DFT results

MnCoPb in P63/mmc, No. 194 was studied in PBE (remark: another spin order may be lower), where its net magnetic moment equals 4.35 μB/formula unit.

LiSrCuF6 in P312, No. 149 was studied in PBEsol, where its net magnetic moment equals 2.00 μB/formula unit.